Simulation summary

SmAsO4 (space group I41/amd) was studied in hybrid DFT (HSE06) (remark: 4f levels left out), where its theoretical band gap Eg equals 6.1 eV.

Within hybrid DFT (HSE06), AuH4K3 (space group Pmmn, #59) is found to have a theoretical band gap Eg of 3.0 eV.